{"formula": "potassium cerium plutonium oxide K2CePuO6", "sg": "#225", "xc": "r2SCAN shifted to the HSE06 gap", "optical absorption coefficient for vertical transitions at a wavelength of 589 nm [per μm]": 0.00}